Simulation summary

We ran DFT-HSE06 on a disordered solid solution of Ba4GeAs2P2 [P-43n] and found that its calculated VBM–CBM gap is 1.53 eV.